Simulation summary

When W2MoPt [Pmmm] is calculated with DFT (PBEsol), the conventional cell volume is 61.77 Å³, the number of atoms in the cell is 4 and the volume per atom is 15.44 Å³.
When Y3ThFe6Rh2Ge8 [Cm] is calculated with r2SCAN meta-GGA, the unit cell volume is 688.4 Å³ and the number of formula units Z is 2.
When Ti3HfCN3 [R3m] is calculated with r2SCAN meta-GGA, the unit-cell volume (hexagonal axes) is 245.3 Å³ and the number of atoms in the cell is 24.
We ran HSE06 hybrid DFT on ScNi4Ga [Cmmm] and found that its unit-cell volume is 157.0 Å³, its number of atoms in the cell is 12 and its volume per atom is 13.08 Å³.
We ran DFT (PBE) on DyRuB2 [Pnma] and found that its cell volume is 199.7 Å³, its number of formula units Z is 4 and its volume per atom is 12.48 Å³.
We ran r²SCAN+rVV10 on Rb3K3PbBr8 [R-3m] and found that its unit-cell volume (hexagonal axes) is 1775 Å³ and its number of formula units Z is 3.
When LaIn3 [Pm-3m] is calculated with HSE06+D3, the conventional cell volume (4 atoms) is 101.6 Å³.
When WRhPd6 [P4/mmm] is calculated with DFT (PBEsol), the unit cell volume (Z = 1) is 115.9 Å³.